{"compound": "tetragonal WFe2NiN4", "space_group": "I-42m", "method": "r²SCAN with spin-orbit coupling, self-consistent", "self-consistent anisotropy constant K in r2SCAN [MJ/m³]": -0.44, "self-consistent anisotropy energy per magnetic atom in r2SCAN [meV]": -0.124}
{"compound": "BaMgMnBi2", "space_group": "P4/nmm", "method": "r²SCAN with spin-orbit coupling, self-consistent", "self-consistent anisotropy constant K in r2SCAN [MJ/m³]": 1.27, "self-consistent anisotropy energy per magnetic atom in r2SCAN [meV]": 1.240}